{"compound": "LiMgPtPb", "space_group": "F-43m", "method": "r2SCAN", "unit cell volume [Å³]": 286.1, "number of atoms in the cell": 16}
{"compound": "tetragonal BFN", "space_group": "P4/mmm, No. 123", "method": "LDA+U", "remark": "not the ground state; doubtful", "unit cell volume [Å³]": 130.9, "number of atoms in the cell": 10}